First-principles data

Crystal, Symmetry, Method, Remark, Result
ScPb, "Cmcm, No. 63", r²SCAN, -, cell volume V (Z = 4) 201.3 Å³; volume per atom 25.16 Å³
RbEuO₂, "R-3m, No. 166", r²SCAN, -, "unit cell volume (hexagonal axes, 12 atoms) 215.6 Å³; volume per atom 17.97 Å³"
TlLuTe2, R-3m, GGA-PBE, -, "volume of the unit cell (hexagonal axes, 12 atoms) 411.1 Å³"
Ge₇Si, "Cmm2, No. 35", GGA-PBEsol, -, unit cell volume 721.2 Å³; number of atoms in the cell 32; volume per atom 22.54 Å³
potassium yttrium tetrafluoride (KYF₄), "P4/mmm, No. 123", DFT-LDA, -, unit cell volume 84.44 Å³; number of atoms in the cell 6; volume per atom 14.07 Å³
KSbSe₂, "P-1, No. 2", HSE, it relaxed far from the starting structure, unit-cell volume 543.2 Å³; number of formula units Z 4; volume per atom 33.95 Å³
Ag₄NCl, "P-6m2, No. 187", rev-vdW-DF2, -, volume of the conventional unit cell (6 atoms) 100.9 Å³
BaPb4Te5, Immm, PET-MAD-S 1.6 (machine-learned potential), -, volume of the unit cell 735.5 Å³; number of atoms in the cell 20
AlCu, P-6m2, PBEsol+D3(BJ)-ATM, -, unit cell volume 25.57 Å³; number of atoms in the cell 2; volume per atom 12.78 Å³
cubic ScPb2TaO6, Fm-3m, MACE-MPA-0 (machine-learned potential), -, volume of the unit cell 554.3 Å³; number of atoms in the cell 40
Hf₂PtAu, "Cmmm, No. 65", OFR2, -, unit-cell volume 146.7 Å³; number of atoms in the cell 8
In₂PAs, "I-42d, No. 122", DFT-LDA, -, conventional cell volume (16 atoms) 415.7 Å³; volume per atom 25.98 Å³